Y4SnBiSe2 (space group P2/m) | r²SCAN+rVV10 | elastic constant (C44) 54.5 GPa | elastic constant (C55) 55.3 GPa | elastic constant (C66) 45.8 GPa | elastic constant (C15) -19.6 GPa | elastic constant (C25) 17.8 GPa | elastic constant (C35) 4.0 GPa
Sc2RhPdAl4 (space group Amm2) | DFT-r2SCAN | elastic constant (C11) 150 GPa | elastic constant (C12) 102 GPa | elastic constant (C13) 78.9 GPa | elastic constant (C22) 191 GPa | elastic constant (C23) 79.1 GPa | elastic constant (C33) 178 GPa
La3Cu3Al8 (space group Immm) | DFT-r2SCAN | elastic constant (C11) 157 GPa | elastic constant (C12) 58.0 GPa | elastic constant (C13) 42.5 GPa | elastic constant (C22) 89.5 GPa | elastic constant (C23) 58.4 GPa | elastic constant (C33) 140 GPa
Sr2CaRhO6 (space group P21/c) | DFT-r2SCAN | elastic constant (C46) 5.3 GPa
TaSn (space group P213) | DFT-r2SCAN | elastic constant (C11) 237 GPa | elastic constant (C12) 113 GPa | elastic constant (C44) 39.4 GPa
BaRh2P2 (space group C2/c) | DFT-r2SCAN | elastic constant (C44) 45.0 GPa | elastic constant (C55) 49.3 GPa | elastic constant (C66) 54.0 GPa | elastic constant (C15) 12.8 GPa | elastic constant (C25) 0.0 GPa | elastic constant (C35) 14.2 GPa
D019 Fe3Sn (space group P63/mmc) | DFT-r2SCAN | elastic constant (C11) 176 GPa | elastic constant (C12) 75.8 GPa | elastic constant (C13) 72.5 GPa | elastic constant (C33) 253 GPa | elastic constant (C44) 42.3 GPa
VBO4 (space group I-4) | DFT-r2SCAN | elastic constant (C16) 1.1 GPa
La4PdSi3 (space group Pmm2) | DFT-r2SCAN | elastic constant (C44) 27.0 GPa | elastic constant (C55) 13.7 GPa | elastic constant (C66) 45.8 GPa
Ca2Pt2Al3 (space group C2/m) | DFT-r2SCAN | elastic constant (C11) 103 GPa | elastic constant (C12) 44.6 GPa | elastic constant (C13) 37.7 GPa | elastic constant (C22) 174 GPa | elastic constant (C23) 75.1 GPa | elastic constant (C33) 181 GPa
TiTaS3 (space group P21/m) | DFT-r2SCAN | elastic constant (C44) 73.0 GPa | elastic constant (C55) 55.3 GPa | elastic constant (C66) 51.0 GPa | elastic constant (C15) -0.6 GPa | elastic constant (C25) 3.8 GPa | elastic constant (C35) 28.6 GPa
Cu6NbVSe8 (space group P-42m) | DFT-r2SCAN | elastic constant (C11) 81.2 GPa | elastic constant (C12) 18.0 GPa | elastic constant (C13) 18.0 GPa | elastic constant (C33) 81.0 GPa | elastic constant (C44) 20.3 GPa | elastic constant (C66) 20.4 GPa
Ba2Ag2S3 (space group C2/m) | r²SCAN+rVV10 | elastic constant (C11) 80.6 GPa | elastic constant (C12) 18.2 GPa | elastic constant (C13) 41.0 GPa | elastic constant (C22) 107 GPa | elastic constant (C23) 56.5 GPa | elastic constant (C33) 77.3 GPa
Ti2MnFeIr2Ga2 (space group P-4m2) | DFT-r2SCAN | elastic constant (C11) 290 GPa | elastic constant (C12) 57.5 GPa | elastic constant (C13) 157 GPa | elastic constant (C33) 196 GPa | elastic constant (C44) 122 GPa | elastic constant (C66) 32.5 GPa
Ti2Cu3Si (space group P63/mmc) | DFT-r2SCAN | elastic constant (C11) 291 GPa | elastic constant (C12) 101 GPa | elastic constant (C13) 90.3 GPa | elastic constant (C33) 299 GPa | elastic constant (C44) 90.8 GPa
SrTi2N3 (space group Immm) | DFT-r2SCAN | elastic constant (C11) 256 GPa | elastic constant (C12) 112 GPa | elastic constant (C13) 107 GPa | elastic constant (C22) 365 GPa | elastic constant (C23) 102 GPa | elastic constant (C33) 355 GPa
Mn3PS8 (space group R-3m) | r²SCAN+rVV10 | elastic constant (C11) 176 GPa | elastic constant (C12) 28.5 GPa | elastic constant (C13) 10.8 GPa | elastic constant (C33) 35.1 GPa | elastic constant (C44) 7.8 GPa | elastic constant (C14) 1.6 GPa
InGeF7 (space group P21) | DFT-r2SCAN | elastic constant (C44) 48.6 GPa | elastic constant (C55) 15.7 GPa | elastic constant (C66) 87.7 GPa | elastic constant (C15) 4.9 GPa | elastic constant (C25) 4.2 GPa | elastic constant (C35) 16.6 GPa
Hf2TiFe3 (space group P4/mmm) | DFT-r2SCAN | elastic constant (C11) 280 GPa | elastic constant (C12) 72.7 GPa | elastic constant (C13) 79.8 GPa | elastic constant (C33) 353 GPa | elastic constant (C44) 73.1 GPa | elastic constant (C66) 80.3 GPa
VCrFeAl (space group F-43m) | DFT-r2SCAN | elastic constant (C11) 265 GPa | elastic constant (C12) 111 GPa | elastic constant (C44) 127 GPa
La3AlSi2 (space group Pnma) | DFT-r2SCAN | elastic constant (C11) 112 GPa | elastic constant (C12) 33.4 GPa | elastic constant (C13) 33.7 GPa | elastic constant (C22) 113 GPa | elastic constant (C23) 27.3 GPa | elastic constant (C33) 63.9 GPa
Sr2SnTe2S2 (space group P21/m) | r²SCAN+rVV10 | elastic constant (C44) 19.5 GPa | elastic constant (C55) 23.5 GPa | elastic constant (C66) 2.2 GPa | elastic constant (C15) -4.3 GPa | elastic constant (C25) 1.3 GPa | elastic constant (C35) 3.3 GPa
Hf2Ni2Rh4C (space group I4/mmm) | DFT-r2SCAN | elastic constant (C11) 381 GPa | elastic constant (C12) 137 GPa | elastic constant (C13) 181 GPa | elastic constant (C33) 334 GPa | elastic constant (C44) 112 GPa | elastic constant (C66) 76.6 GPa
Ca2ZnIrO6 (space group C2/m) | DFT-r2SCAN | elastic constant (C11) 231 GPa | elastic constant (C12) 98.7 GPa | elastic constant (C13) 128 GPa | elastic constant (C22) 236 GPa | elastic constant (C23) 110 GPa | elastic constant (C33) 252 GPa
SrCa(O2)2 (space group C2) | DFT-r2SCAN | elastic constant (C44) 47.6 GPa | elastic constant (C55) 49.0 GPa | elastic constant (C66) 33.1 GPa | elastic constant (C15) 3.4 GPa | elastic constant (C25) -13.0 GPa | elastic constant (C35) -4.1 GPa
SrRhPtSi2 (space group I-4m2) | DFT-r2SCAN | elastic constant (C11) 182 GPa | elastic constant (C12) 54.8 GPa | elastic constant (C13) 73.4 GPa | elastic constant (C33) 130 GPa | elastic constant (C44) 86.0 GPa | elastic constant (C66) 13.3 GPa
Y3IrGa3 (space group C2/m) | DFT-r2SCAN | elastic constant (C11) 145 GPa | elastic constant (C12) 59.3 GPa | elastic constant (C13) 48.9 GPa | elastic constant (C22) 136 GPa | elastic constant (C23) 71.6 GPa | elastic constant (C33) 135 GPa
KCoPO4·H2O (space group Pc) | r²SCAN+U and HSE06 | elastic constant (C46) 2.3 GPa
Ca2AgTaO6 (space group P21/m) | DFT-r2SCAN | elastic constant (C46) -0.3 GPa
CrNi15Al4 (space group P4/mmm) | DFT-r2SCAN | elastic constant (C11) 281 GPa | elastic constant (C12) 163 GPa | elastic constant (C13) 162 GPa | elastic constant (C33) 280 GPa | elastic constant (C44) 150 GPa | elastic constant (C66) 149 GPa
Ag3CuF7 (space group Cm) | DFT-r2SCAN | elastic constant (C11) 110 GPa | elastic constant (C12) 50.7 GPa | elastic constant (C13) 55.1 GPa | elastic constant (C22) 78.0 GPa | elastic constant (C23) 63.1 GPa | elastic constant (C33) 89.3 GPa
ScAg2Zn (space group Fm-3m) | DFT-r2SCAN | elastic constant (C11) 110 GPa | elastic constant (C12) 92.5 GPa | elastic constant (C44) 42.0 GPa